First-principles data

When Co1 Fe5 Ga2 (Pbam, No. 55) is calculated with DFT-r2SCAN, the calculated band gap is 0.00 eV.
When Cu2 Ge1 S2 Te2 Zn1 (C2, No. 5) is calculated with DFT-r2SCAN, the mean electronic permittivity is 11.79.
We ran r²SCAN with HSE06's shift on a-Zn–Al–O (33.6 at.% Zn, 13.1 at.% Al and 53.3 at.% O) (remark: a learned potential made the glass) and found that its refractive index at 633 nm is 1.871.
We ran DFT-r2SCAN on the Li interstitial in a-Hf2Si2N2O5 (site-averaged, E_F at the VBM, referenced to bcc Li) (remark: the same calculation in HSE06 failed its lab check in oxides; a learned potential made the glass) and found that its formation energy (charge +1) is -3.47 eV and its formation energy (charge 0) is -0.58 eV.